Calculations on Li2Ni2SbO6 (space group No. 20) with r²SCAN (remark: another spin order may be lower) yield a total magnetization of 3.00 μB per formula unit.
Calculations on KLaF4 (space group No. 141) with r²SCAN yield a total magnetization of 0.00 μB per formula unit.